| crystal | symmetry | system | method | result |
|---|---|---|---|---|
| SrRh4Ge6 | I-42m, No. 121 | - | r²SCAN | G-modulus 59.6 GPa; Young's modulus of elasticity 156 GPa; Poisson coefficient 0.31; theoretical density 7.89 g/cm^3; incompressibility K 133 GPa; universal anisotropic index 1.9 |
| BiLaO2Te | I4/mmm | random alloy | HSE | calculated E_g 1.67 eV |
| CrNiPt2 | P4/mmm, No. 123 | - | r²SCAN | interband part of Im ε(ω) at a photon energy of 3 eV 19; interband part of Im ε(ω) at a photon energy of 5 eV 6.0 |
| Na5PuO6 | C2/m, No. 12 | - | r²SCAN | Pu spin moment magnitude (with SOC) 1.09 μ_B; net spin magnetic moment including spin–orbit interaction 0.97 μB per formula unit |